Within r2SCAN meta-GGA, BaAg2SiSe4 [I-42m] is found to have a unit cell volume (Z = 2) of 420.7 Å³ and a volume per atom of 26.29 Å³. Within r2SCAN meta-GGA, chalcopyrite TlCuS$_2$ [I$\bar{4}$2d, tetragonal] is found to have a unit cell volume (Z = 4) of 356.5 Å³. Ca2Mn3NiAs4 [P-4m2] was studied in PET-OMat-S (machine-learned potential), where its cell volume V (10 atoms) equals 178.9 Å³. GaSb [P6/mmm] was studied in r2SCAN meta-GGA, where its unit cell volume equals 48.13 Å³ and its number of formula units Z equals 1. Within r²SCAN+rVV10, half-Heusler MnPtSn is found to have a volume of the conventional unit cell of 236.0 Å³ and a number of atoms in the cell of 12. Within HSE06 hybrid DFT, ScTiO$_2$(BO$_3$) [Cc, monoclinic] is found to have a unit-cell volume (Z = 4) of 323.8 Å³. B2 caesium iodide was studied in DFT (PBE), where its conventional cell volume (2 atoms) equals 101.8 Å³. Within r2SCAN meta-GGA, K$_3$Bi$_5$(PO$_4$)$_6$ [C2/c, monoclinic] is found to have a unit-cell volume (Z = 4) of 2116 Å³. Within DFT (PBEsol), Fe$_5$Co$_3$NiPd [Cm, monoclinic] is found to have a volume of the conventional unit cell (20 atoms) of 229.0 Å³. Within r2SCAN meta-GGA, Mg$_2$Rh$_3$Ir$_3$C [R3m, rhombohedral] is found to have a unit cell volume (hexagonal axes, 27 atoms) of 368.0 Å³ and a volume per atom of 13.63 Å³. LaMg14Ni [Amm2] was studied in r2SCAN meta-GGA, where its cell volume V (32 atoms) equals 734.4 Å³. Within r2SCAN meta-GGA, Li2PuSbSe4 [P2/m] is found to have a unit cell volume of 191.2 Å³ and a number of formula units Z of 1. Within r2SCAN meta-GGA, tetragonal niobium oxide phosphate is found to have a volume of the unit cell of 168.8 Å³ and a number of atoms in the cell of 14. Within DFT (PBE), PbMgCdSn$_2$S$_5$ [I4mm, tetragonal] is found to have a conventional cell volume of 470.8 Å³ and a number of atoms in the cell of 20. Nb3Zn [Pm-3n] was studied in HSEsol, where its unit cell volume (Z = 2) equals 132.4 Å³. Within DFT (PBEsol), YPd$_3$N$_2$I$_2$ [Cc, monoclinic] is found to have a unit cell volume of 696.5 Å³ and a number of atoms in the cell of 32. La$_2$MnO$_4$ [Fmmm, orthorhombic] was studied in CHGNet 0.3.0 (machine-learned potential), where its unit cell volume (Z = 4) equals 411.4 Å³. BaB$_2$PbO$_6$ [R$\bar{3}$, rhombohedral] was studied in HSE06 hybrid DFT, where its unit cell volume (hexagonal axes, Z = 3) equals 408.9 Å³. Within HSE06 hybrid DFT, NiCo$_6$Al [P4/mmm, tetragonal] is found to have a unit cell volume (Z = 1) of 94.10 Å³. Within r2SCAN meta-GGA, NiPt$_4$Cu [P4/mmm, tetragonal] is found to have a unit cell volume of 83.76 Å³, a number of atoms in the cell of 6 and a volume per atom of 13.96 Å³. Within r2SCAN meta-GGA, SrHg$_2$ [Imma, orthorhombic] is found to have a volume of the conventional unit cell of 342.4 Å³ and a number of atoms in the cell of 12. RbMn$_2$PTe [I4mm, tetragonal] was studied in DFT (PBEsol), where its conventional cell volume (10 atoms) equals 237.3 Å³. cubic gallium monophosphide was studied in DFT (PBE), where its unit cell volume (8 atoms) equals 167.1 Å³. Within SCAN, Li$_3$Na [Fm$\bar{3}$m, cubic] is found to have a unit cell volume of 401.8 Å³ and a number of atoms in the cell of 16. dicesium chromium tetrachloride [Cmce, orthorhombic] was studied in r²SCAN+rVV10, where its conventional cell volume (Z = 4) equals 865.8 Å³ and its volume per atom equals 30.92 Å³. AuHSe [P-1] was studied in r²SCAN+D3(BJ), where its unit-cell volume (6 atoms) equals 117.4 Å³ and its volume per atom equals 19.56 Å³. MnRu2Al3 [P4/mmm] was studied in DFT (PBEsol), where its unit cell volume equals 78.83 Å³ and its number of atoms in the cell equals 6. Within PET-MAD-S 1.6 (machine-learned potential), BAl$_3$P$_3$Sb [Pmm2, orthorhombic] is found to have a cell volume V (Z = 1) of 159.7 Å³. CdAl$_4$Sb$_4$S [R3m, rhombohedral] was studied in r²SCAN+rVV10, where its volume of the conventional unit cell (hexagonal axes, Z = 3) equals 850.2 Å³. Zr$_6$ZnSn [Pm$\bar{3}$, cubic] was studied in PET-OMat-S (machine-learned potential), where its unit-cell volume (Z = 1) equals 172.9 Å³ and its volume per atom equals 21.62 Å³. Within r2SCAN meta-GGA, TmFe6Al6 [Immm, No. 71] is found to have a unit cell volume (26 atoms) of 364.5 Å³. Within MACE-MPA-0 (machine-learned potential), ZnSc2SiO6 [I4/m] is found to have a cell volume V (20 atoms) of 200.2 Å³ and a volume per atom of 10.01 Å³.